Computed values

According to r2SCAN, Co4GaSb12 (space group Im-3) has a shear modulus of 57.2 GPa, a Young's modulus of 142 GPa, a Poisson ratio of 0.24, a density of 7.78 g/cm³, a hydrostatic bulk modulus of 91.2 GPa and a universal anisotropy index of 0.27.
At the r²SCAN+rVV10 level, SrCa2BiP (space group P4/mmm) shows a shear modulus of 28.4 GPa, a Young's modulus of 68.4 GPa, a Poisson ratio of 0.20, a density of 4.06 g/cm³, a hydrostatic bulk modulus of 38.5 GPa and a universal anisotropy index of 0.99.
Measurements on V2O5 (Pmmn) find a density of 3.36 g/cm³ (293 K) and a bulk modulus of 50 GPa. At the r²SCAN+rVV10 level, orthorhombic vanadium pentoxide (space group Pmmn) shows a shear modulus of 39.8 GPa, a Young's modulus of 102 GPa, a Poisson ratio of 0.28, a density of 3.50 g/cm³, a hydrostatic bulk modulus of 47.4 GPa and a universal anisotropy index of 2.9.
According to r2SCAN, LaAg10Zn2 (space group Fmmm) has a shear modulus of 24.4 GPa, a Young's modulus of 67.3 GPa, a Poisson ratio of 0.38, a density of 9.31 g/cm³, a hydrostatic bulk modulus of 92.6 GPa and a universal anisotropy index of 0.77.
According to r2SCAN, La2CrC2 (space group P4_2/mnm) has a shear modulus of 59.1 GPa, a Young's modulus of 148 GPa, a Poisson ratio of 0.25, a density of 6.90 g/cm³, a hydrostatic bulk modulus of 97.7 GPa and a universal anisotropy index of 0.20.
At the r2SCAN level, Y2ScZn6 (space group P6/mmm) shows a shear modulus of 50.4 GPa, a Young's modulus of 124 GPa, a Poisson ratio of 0.23, a density of 5.96 g/cm³, a hydrostatic bulk modulus of 75.1 GPa and a universal anisotropy index of 0.34.
According to r2SCAN, Sr2RhIrO6 (space group C2/m) has a shear modulus of 85.3 GPa, a Young's modulus of 219 GPa, a Poisson ratio of 0.28, a density of 7.70 g/cm³, a hydrostatic bulk modulus of 164 GPa and a universal anisotropy index of 0.52.
According to r²SCAN+rVV10, C18H22N4O4 (space group P-1) has a shear modulus of 9.5 GPa, a Young's modulus of 24.6 GPa, a Poisson ratio of 0.30, a density of 1.44 g/cm³, a hydrostatic bulk modulus of 13.8 GPa and a universal anisotropy index of 17.
At the r2SCAN level, RuSi64 (space group P-43m) shows a shear modulus of 66.2 GPa, a Young's modulus of 162 GPa, a Poisson ratio of 0.22, a density of 2.44 g/cm³, a hydrostatic bulk modulus of 97.5 GPa and a universal anisotropy index of 0.22.
According to r2SCAN, CsBa2Bi2O7 (space group I4/mmm) has a shear modulus of 54 GPa and a Young's modulus of 136 GPa.
According to r²SCAN+rVV10, LaYSe2 (space group R-3m) has a shear modulus of 36.3 GPa, a Young's modulus of 94.8 GPa, a Poisson ratio of 0.30, a density of 6.22 g/cm³, a hydrostatic bulk modulus of 80.9 GPa and a universal anisotropy index of 4.2.
At the r²SCAN+U+rVV10 level, α-nickel molybdate shows a shear modulus of 53 GPa and a Young's modulus of 141 GPa.
At the r2SCAN level, ZnGeF6 (zinc hexafluorogermanate) (space group Fm-3m) shows a shear modulus of 39.3 GPa, a Young's modulus of 104 GPa, a Poisson ratio of 0.33, a density of 3.80 g/cm³, a hydrostatic bulk modulus of 99.8 GPa and a universal anisotropy index of 2.2.
At the r2SCAN level, zinc-blende Sn0.5Ge0.5 shows a shear modulus of 36 GPa and a Young's modulus of 88 GPa.
At the r²SCAN+rVV10 level, BaAgScTe3 (space group P2_1/m) shows a shear modulus of 19.4 GPa, a Young's modulus of 49.8 GPa, a Poisson ratio of 0.29, a density of 6.01 g/cm³, a hydrostatic bulk modulus of 36.6 GPa and a universal anisotropy index of 1.9.
According to r2SCAN, NiPt (space group R-3m) has a shear modulus of 104 GPa and a Young's modulus of 269 GPa.
In the lab, Sr2TiO4 (I4/mmm) shows a density of 4.7 g/cm³. At the r2SCAN level, Ruddlesden-Popper strontium orthotitanate shows a shear modulus of 82.5 GPa, a Young's modulus of 207 GPa, a Poisson ratio of 0.25, a density of 5.01 g/cm³, a hydrostatic bulk modulus of 139 GPa and a universal anisotropy index of 0.06.
At the r2SCAN level, Cu2MnGaSe4 (space group I-4) shows a shear modulus of 20.1 GPa, a Young's modulus of 54.6 GPa, a Poisson ratio of 0.36, a density of 5.34 g/cm³, a hydrostatic bulk modulus of 65.2 GPa and a universal anisotropy index of 0.95.
At the r2SCAN level, PdAgZn4 (space group C2/m) shows a shear modulus of 30.0 GPa, a Young's modulus of 83.0 GPa, a Poisson ratio of 0.38, a density of 9.10 g/cm³, a hydrostatic bulk modulus of 117 GPa and a universal anisotropy index of 14.
According to r2SCAN, Sr3Cu2O5 (space group Immm) (spin-unpolarized) has a shear modulus of 64 GPa and a Young's modulus of 162 GPa.
At the r2SCAN level, Zn2GaV3O11 (space group P-1) shows a shear modulus of 41.9 GPa, a Young's modulus of 114 GPa, a Poisson ratio of 0.36, a density of 4.31 g/cm³, a hydrostatic bulk modulus of 136 GPa and a universal anisotropy index of 0.28.
At the r2SCAN level, ThV2Al20 (space group Fd-3m) shows a shear modulus of 71.9 GPa, a Young's modulus of 175 GPa, a Poisson ratio of 0.22, a density of 3.84 g/cm³, a hydrostatic bulk modulus of 103 GPa and a universal anisotropy index of 0.05.
According to r2SCAN, Ca3Ag2Au2 (space group Cmmm) has a shear modulus of 12.8 GPa, a Young's modulus of 35.2 GPa, a Poisson ratio of 0.38, a density of 7.09 g/cm³, a hydrostatic bulk modulus of 46.6 GPa and a universal anisotropy index of 3.2.
According to r2SCAN, PrRh3B2 (space group P6/mmm) has a shear modulus of 88.6 GPa, a Young's modulus of 233 GPa, a Poisson ratio of 0.32, a density of 9.64 g/cm³, a hydrostatic bulk modulus of 211 GPa and a universal anisotropy index of 1.7.